Calculated properties

| formula | symmetry | theory | result |
|---|---|---|---|
| KNO2 | Cm, No. 8 | DFT-r2SCAN | unit cell volume (8 atoms) 146.6 Å³; volume per atom 18.32 Å³ |
| SrHfO3 (strontium hafnium oxide) | Cmcm, No. 63 | MACE-MPA-0 (machine-learned potential) | unit cell volume (40 atoms) 557.1 Å³; volume per atom 13.93 Å³ |
| MgMnSn intermetallic | P4/nmm, No. 129 | DFT-PBEsol | unit cell volume (6 atoms) 116.8 Å³ |
| RuIr3 intermetallic | Fmmm, No. 69 | HISS | unit cell volume 218.0 Å³; number of formula units Z 4 |
| BaMgInSn2 intermetallic | I-4m2, No. 119 | DFT-PBEsol | unit cell volume (Z = 2) 293.4 Å³ |
| Hf2NbTe6 (hafnium niobium telluride) | C2/m, No. 12 | r2SCAN+D3(BJ) | unit cell volume 539.7 Å³; number of atoms in the cell 18 |
| CoNi3Pt2 intermetallic | C2/m, No. 12 | DFT-r2SCAN | unit cell volume (12 atoms) 150.4 Å³; volume per atom 12.53 Å³ |
| wurtzite CdTe | P63mc, No. 186 | DFT-PBE | unit cell volume (Z = 2) 145.1 Å³ |
| In4AlAsSb4 | R-3m, No. 166 | DFT-PBEsol | unit cell volume (hexagonal axes) 769.3 Å³; number of formula units Z 3 |
| W2O5 (tungsten oxide) | Cmmm, No. 65 | DFT (LDA) | unit cell volume 174.6 Å³; number of atoms in the cell 14; volume per atom 12.47 Å³ |
| SnSi3 (tin silicide) | Fmm2, No. 42 | DFT-PBE | unit cell volume 403.3 Å³; number of formula units Z 4 |
| HfMoGa intermetallic | P4/nmm, No. 129 | PET-OMat-S (machine-learned potential) | unit cell volume (6 atoms) 105.6 Å³ |
| NbTiMo2Si8 | Pm | DFT-PBEsol | unit cell volume (Z = 1) 166.6 Å³ |
| PtCu2 intermetallic | P-3m1, No. 164 | DFT-PBEsol | unit cell volume (3 atoms) 38.51 Å³ |
| Mg5S4Se | R3m, No. 160 | PET-MAD-S 1.6 (machine-learned potential) | unit cell volume (hexagonal axes) 702.1 Å³; number of atoms in the cell 30; volume per atom 23.40 Å³ |
| NaAuS | Cmme | r2SCAN+rVV10 | unit cell volume (Z = 4) 277.0 Å³; volume per atom 23.08 Å³ |
| Fe2Si (iron silicide) | P-3m1, No. 164 | DFT-r2SCAN | unit cell volume (Z = 2) 63.60 Å³ |
| Hf3CBi | Cmcm, No. 63 | DFT-r2SCAN | unit cell volume 376.2 Å³; number of atoms in the cell 20 |
| AgZn2GaO4 (silver zinc gallium oxide) | I-42m, No. 121 | DFT-r2SCAN | unit cell volume (16 atoms) 201.1 Å³ |
| HfW2TaSi4 | Pm | DFT-r2SCAN | unit cell volume 241.2 Å³; number of formula units Z 2 |
| Cd2HgTe3 (cadmium mercury telluride) | I-4m2, No. 119 | WC | unit cell volume 407.2 Å³; number of formula units Z 2; volume per atom 33.93 Å³ |
| PbV2O6 (lead vanadium oxide) | P-31m, No. 162 | DFT-HSE06 | unit cell volume (9 atoms) 114.2 Å³ |
| CsRbHfBr4I2 | Cm, No. 8 | DFT-PBEsol | unit cell volume 667.1 Å³; number of atoms in the cell 18 |
| TiSnTaTe6 | P3m1 | rVV10 | unit cell volume 269.5 Å³; number of formula units Z 1 |
| Sc2ZrN3 (scandium zirconium nitride) | P-3m1, No. 164 | DFT-PBEsol | unit cell volume (6 atoms) 68.08 Å³; volume per atom 11.35 Å³ |
| Ga5P4Sb | R3m, No. 160 | DFT (LDA) | unit cell volume (hexagonal axes) 636.6 Å³; number of formula units Z 3 |
| Sr2CaZnN (strontium calcium zinc nitride) | P4/mmm, No. 123 | r2SCAN+rVV10 | unit cell volume (5 atoms) 132.4 Å³ |
| RbCa2ScO4 (rubidium calcium scandium oxide) | Cmmm, No. 65 | r2SCAN+rVV10 | unit cell volume (Z = 2) 225.1 Å³ |
| FeTa4S8 (iron tantalum sulfide) | P63/mmc, No. 194 | DFT-PBEsol | unit cell volume (26 atoms) 424.8 Å³ |
| Na2BrF | P4/mmm | PBEsol+D3(BJ) | unit cell volume (4 atoms) 77.92 Å³ |
| RbNiU2S4 | Cmcm | DFT-r2SCAN | unit cell volume (Z = 4) 743.7 Å³ |
| LaSbTe | P4/nmm, No. 129 | r2SCAN+rVV10 | unit cell volume (Z = 2) 186.6 Å³ |